Calculations on TlOCN in Ima2 with DFT (r2SCAN) yield a calculated density of 5.77 g cm⁻³, an energy above the convex hull of competing phases of 90 meV/atom and a cohesion energy of 4.86 eV per atom.
With DFT (r2SCAN), we obtain for monoclinic KLiO3Se in Cc, no. 9 a mean atomic volume of 17.1 Å³ per atom.
With r2SCAN+rVV10, we obtain for KLaF4 in I41/amd a calculated density of 4.20 g cm⁻³, an energy above the convex hull of competing phases of 33 meV/atom and a cohesion energy of 5.48 eV per atom.
Calculations on cubic OsSbV in F-43m, no. 216 with PET-OMat yield a MLIP-predicted thermal pressure coefficient αK_T at 300 K of 3.96 MPa/K.
Calculations on tetragonal H2Zr (pressurized to 5 GPa) with DFT-PBEsol yield a relative volume variation of -3.345 %.
With r2SCAN+U, we obtain for Li2Mn3F12 in Cmm2 a calculated density of 3.47 g cm⁻³ and an energy above the convex hull of competing phases of 47 meV/atom.
With DFT (r2SCAN), we obtain for BaCdC8 in Pmmm a calculated density of 4.57 g cm⁻³, a cohesion energy of 6.42 eV per atom and a DOS(EF) of 0.239 per eV per atom.
Calculations on tetragonal CaNi2Si2 in I4/mmm, no. 139 (fixed LaNi2Si2 cell) with DFT-PBEsol yield a ⟨dNN⟩ of 2.483 angstrom and an avg. NN distance at the Ca site (18 neighbors) of 3.187 angstrom.